DFT results

r2SCAN with spin–orbit coupling gives valence-band holes in ZnGa₃ON₃ (#1) a S (300 K, doping 1e+18 cm⁻³) of 609 uV/K, a S (300 K, doping 1e+19 cm⁻³) of 412 uV/K, a S (300 K, doping 1e+20 cm⁻³) of 227 uV/K and a S (300 K, doping 1e+21 cm⁻³) of 89 uV/K.